{"formula": "Hf3Cl10", "sg": "P-1", "xc": "DFT (PBEsol)", "volume of the unit cell (Z = 1) [Å³]": 421.1}
{"formula": "bismuthyl fluoride", "sg": "P4_2/m", "xc": "r2SCAN meta-GGA", "volume of the unit cell [Å³]": 220.2, "number of atoms in the cell": 12}
{"formula": "GeSi4", "sg": "R3m", "xc": "DFT (PBEsol)", "volume of the unit cell (hexagonal axes) [Å³]": 615.7, "number of formula units Z": 6}
{"formula": "TiSnTaSe6", "sg": "P3m1", "xc": "r²SCAN+D3(BJ)", "volume of the unit cell (Z = 1) [Å³]": 210.6, "volume per atom [Å³]": 23.40}